crystal  symmetry  case  theory  remark  result
CuNbSe<sub>2</sub>  P6<sub>3</sub>mc  -  DFT (r2SCAN)  -  Re ε<sub>r</sub> at 633 nm wavelength 10; ε″(633 nm) 15
Tl3BSe3  P21/m  -  r2SCAN+SOC  The undoped crystal's own electrons and holes change the coefficient by 10 μV/K or more up to 10¹⁸ per cm³ at 900 K, and the second set's often at heavier doping and lower temperature too. Those values hang on the gap, and on giving electrons and holes the same relaxation time. r2SCAN usually makes a gap too narrow. HSE06 gives these bands a gap of 1.10 eV  σ/τ at zero doping and T = 600 K 0.00085 ×10¹⁸ per Ω m s; σ/τ at zero doping and T = 900 K 0.031 ×10¹⁸ per Ω m s
MoFe<sub>2</sub> Laves phase  P6<sub>3</sub>/mmc  (10-10) surface  RPBE  -  H adsorption energy (RPBE) -0.76 eV; OH adsorption energy (RPBE) -1.075 eV; E<sub>ads</sub>(H) − E<sub>ads</sub>(OH) (RPBE) 0.32 eV
BiInTe2  R3m  Bi vacancy, in the growth that favours it most  r2SCAN+rVV10 with HSE06 band edges  further charges may be stable; The perfect crystal gains by a distortion that a defect or a carrier set off in another calculation, so it is probably unstable at 0 K, and these numbers are for the undistorted form  defect formation energy ΔH<sub>D</sub>,q (q = 0, E<sub>F</sub> = E<sub>V</sub>) 0.00 eV; defect formation energy ΔH<sub>D</sub>,q (q = -1, E<sub>F</sub> = E<sub>V</sub>) 0.00 eV; defect formation energy ΔH<sub>D</sub>,q (q = -2, E<sub>F</sub> = E<sub>V</sub>) 0.01 eV; defect formation energy ΔH<sub>D</sub>,q (q = -3, E<sub>F</sub> = E<sub>V</sub>) 0.02 eV
HfS3  P21/m  (10-1) surface, ending in half a plane of S over Hf, half a plane of S and S, from the bulk band edges  hybrid DFT (HSE06)  -  surface electron affinity (EA) 4.3 eV
BaSrAg<sub>4</sub>  Immm  -  DFT (r2SCAN)  -  E<sub>form</sub> -0.3 eV atom⁻¹
TlAgTeBr<sub>6</sub>  P312  -  r2SCAN+rVV10  -  m* of holes parallel to the (001) plane 1.9 m_e; m<sub>h</sub>* along c 1.1 m_e
LaY<sub>5</sub>In<sub>6</sub>  Immm  -  DFT (r2SCAN)  -  electron occupation of the 5s subshell per indium atom 1.2; band center ε_5s − E<sub>F</sub> of occupied In states -5.83 eV; electron occupation of the 5p subshell per indium atom 2.2; band center ε_5p − E<sub>F</sub> of occupied In states -2.14 eV
Ti<sub>3</sub>VC<sub>4</sub>  I4/mmm  -  DFT (r2SCAN)  -  CIE L* 76; a* coordinate in CIELAB color space -3; b* value 2; C* value in CIELAB color space 4
monoclinic hafnium oxide  -  calcium–silicon defect pair (Ca<sub>Hf</sub>–Si<sub>Hf</sub>)  PBE0  some electrons of Ca_Hf–Si_Hf(-3) may be the host's own  (2-/3-) level relative to the valence band maximum 5.61 eV
Tl<sub>2</sub>MnBr<sub>3</sub>Cl  Immm  -  r2SCAN+U+rVV10  -  average Bader volume of Tl 32.5 Å^3; average Bader volume of Mn 11.3 Å^3; average Bader volume of Br 36.4 Å^3; average Bader volume of Cl 26.7 Å^3
Na<sub>3</sub>Mn<sub>2</sub>SbO<sub>6</sub>  C2/m  at 300 K  r2SCAN+U  -  50% quantile of the κ<sub>L</sub>-weighted phonon frequency distribution for a 100 nm grain size 90 cm⁻¹; 90% quantile of the κ<sub>L</sub>-weighted phonon frequency distribution for a 100 nm grain size 226 cm⁻¹
tetragonal Ag2MgSiTe4  I-42m, no. 121  neutral missing Te atom, Te-rich chemical potentials  r2SCAN+rVV10  -  defect formation energy without geometry optimisation 3.17 eV; ΔM<sub>tot</sub> 0.0 μ_B
AlGeP  P3m1  -  DFT (r2SCAN)  -  K/G 1.58; longitudinal sound velocity 6.73 km s⁻¹; shear wave velocity 3.95 km s⁻¹; average elastic wave velocity v<sub>m</sub> 4.38 km s⁻¹; θ<sub>D</sub> 469 K; minimum lattice thermal conductivity κ<sub>min</sub> 1.1 W/(m·K)
Nd2AuP2O  C2/m  -  DFT (r2SCAN)  -  second-order elastic constant C<sub>46</sub> -27.4 GPa
PdPt5Sn2  Pbam  -  DFT (r2SCAN)  -  electron occupation of the 4d subshell per palladium atom 9.3; band center ε_4d − E<sub>F</sub> of occupied Pd states -3.15 eV; electron occupation of the 5d subshell per platinum atom 9.1; band center ε_5d − E<sub>F</sub> of occupied Pt states -3.41 eV; electron occupation of the 5s subshell per tin atom 1.4; band center ε_5s − E<sub>F</sub> of occupied Sn states -8.15 eV